formula, space group, theory, result
orthorhombic CaLaNi2, Amm2, DFT (r2SCAN), formation enthalpy -0.17 eV/atom
triclinic CaAgI5Br, P1, PET-OMAD-S (machine-learned potential), lowest q = 0 optical phonon frequency ν_opt (minus sign if imaginary) 24.68 cm^-1